Calculated properties

Compound	Space group	Theory	Result
K2MgZr2S6	C2/m	r2SCAN+rVV10	m_e* (DOS) 2.0 mₑ; conduction band effective density of states N_c at 300 K 7e+19 cm^-3; energy separation to the next conduction band 0.21 eV; hole effective mass m_h* 0.81 mₑ; m_dh* 2.0 mₑ; valence-band effective DOS at 300 K 7.3e+19 cm^-3
PbSn3Te4	Cmmm	GGA-PBEsol	bulk modulus B 46 GPa